First-principles data

| Crystal | Symmetry | Functional | Wavelength (dip in reflectance) [nm] | Reflectance (dip in reflectance) [%] |
|---|---|---|---|---|
| MgTiPtZn | F-43m | r²SCAN | 400 | 35 |
| TiRh2Pd | P4/mmm | r²SCAN | 430 | 67 |
| Rh2FeSi | P4/mmm | r²SCAN | 440 | 47 |
| Cu3GeSe2S2 | C2 | r²SCAN | 490 | 20 |
| AuSe2 | P21/m | r²SCAN | 740 | 43 |
| MnIrCuGa | F-43m | r²SCAN | 700 | 53 |
| CoZnAs | P4/nmm | r²SCAN | 450 | 36 |
| LaPdCuIn | R3m | r²SCAN | 480 | 37 |
| Ti6GeSi2 | P-62m | r²SCAN | 510 | 41 |
| Mn3AuN | Pm-3m | r²SCAN | 490 | 41 |
| Mg2Pd4In3 | P-3m1 | r²SCAN | 580 | 38 |
| Sc4Pt2Cu | R-3m | r²SCAN | 410 | 29 |
| Zr5Bi | Cmmm | r²SCAN | 620 | 50 |
| Cu2Ag2AuZn2 | C2/m | r²SCAN | 420 | 48 |
| Ti4RuRh3 | P4/mmm | r²SCAN | 690 | 45 |
| Ta4Mo3Cr | P4/mmm | r²SCAN | 530 | 50 |
| YbCu4Al8 | I4/mmm | r²SCAN | 620 | 64 |
| BaLaIr | P-3m1 | r2SCAN+rVV10 | 620 | 21 |
| BaCuBi | P63/mmc | r2SCAN+rVV10 | 420 | 34 |
| ScZrFeNi | F-43m | r²SCAN | 430 | 43 |
| Sc4RuInGa2 | R-3m | r²SCAN | 600 | 46 |
| La6Si2ON | Fm-3m | r²SCAN | 440 | 43 |
| Sr2CuGe2Si | Fmmm | r²SCAN | 400 | 41 |
| Zr4AuSnC2 | P-6m2 | r²SCAN | 660 | 43 |